First-principles data

OsYB<sub>2</sub> in Pnma, No. 62 was studied in r²SCAN, where its average volume of yttrium atoms by Bader partitioning equals 13.0 Å3, its average volume of osmium atoms by Bader partitioning equals 18.7 Å3 and its average volume of boron atoms by Bader partitioning equals 9.0 Å3.
Within r2SCAN+rVV10, Ga<sub>2</sub>Ag<sub>2</sub>Te<sub>3</sub>Se in C2, No. 5 is found to have a vibrational Helmholtz energy A<sub>vib</sub> at 50 K of 21 meV atom⁻¹, a vibrational Helmholtz energy A<sub>vib</sub> at 100 K of 13 meV atom⁻¹, a vibrational Helmholtz energy A<sub>vib</sub> at 200 K of -15 meV atom⁻¹, a vibrational Helmholtz energy A<sub>vib</sub> at 298 K of -55 meV atom⁻¹, a vibrational Helmholtz energy A<sub>vib</sub> at 600 K of -221 meV atom⁻¹ and a vibrational Helmholtz energy A<sub>vib</sub> at 1000 K of -502 meV atom⁻¹.
InCsBr<sub>3</sub> in P-1, No. 2 was studied in r2SCAN+rVV10, where its single-crystal elastic constant C11 equals 16.4 GPa, its single-crystal elastic constant C12 equals 8.6 GPa, its single-crystal elastic constant C13 equals 9.3 GPa, its single-crystal elastic constant C22 equals 16.4 GPa, its single-crystal elastic constant C23 equals 8.6 GPa and its single-crystal elastic constant C33 equals 21.7 GPa.
In the lab, Gd2O3 (Ia-3) shows a formation enthalpy of -1817.1 kJ/mol (298 K). Within r²SCAN, cubic Gd<sub>2</sub>O<sub>3</sub> is found to have a formation energy of -3.73 eV per atom.
Within r2SCAN+rVV10+SOC, a vanadium atom occupying a hafnium lattice site (14-fold site) in NiHf<sub>4</sub>Ge<sub>4</sub> in C2/m, No. 12 (1 in every 12 substituted) (remark: doubtful: it includes the strain energy of another functional's geometry) is found to have a substitution energy of 1.57 eV.
Within r2SCAN+rVV10, wurtz-kesterite SnCdAg<sub>2</sub>S<sub>4</sub> is found to have a density of states effective mass for electrons of 0.14 m0, a N<sub>C</sub> (300 K) of 1.3e+18 cm^-3, an energy separation between the two lowest conduction bands of 1.06 eV, a m<sub>h</sub>* of 1.3 m0, a hole DOS effective mass of 1.6 m0 and a N<sub>v</sub> at 300 K of 5.3e+19 cm^-3.
Ba<sub>8</sub>PN<sub>3</sub>Br<sub>4</sub> in R-3m, No. 166 was studied in r2SCAN+rVV10, where its electron occupation of the 4p subshell per bromine atom equals 5.7 and its barycentre of the filled part of the Br 4p band referenced to the valence band edge E<sub>v</sub> equals -4.21 eV.
Within r2SCAN+rVV10 with HSE06 band edges, a fluorine atom occupying a selenium lattice site in In<sub>5</sub>AgSe<sub>8</sub> in P-42m, No. 111 (Wyck. 4n, x/a = 0.28, y/b = 0.28, z/c = 0.88) is found to have an E(+/0) - E<sub>VBM</sub> of 1.17 eV and an E<sub>CBM</sub> - E(+/0) of 0.02 eV.